At the r2SCAN meta-GGA level, Au$_2$NiSn [F$\bar{4}$3m] shows a conventional cell volume (16 atoms) of 269.1 Å³ and a volume per atom of 16.82 Å³.
At the r²SCAN+rVV10 level, AgHg$_2$AlSe$_4$ [I$\bar{4}$2m] shows a unit cell volume (Z = 2) of 424.8 Å³.
At the DFT (PBEsol) level, NiAu$_5$ [C2/m] shows a unit cell volume of 191.4 Å³ and a number of atoms in the cell of 12.
At the DFT (PBEsol) level, Ag$_6$AlSn$_3$ [Cm] shows a unit cell volume of 385.4 Å³, a number of formula units Z of 2 and a volume per atom of 19.27 Å³.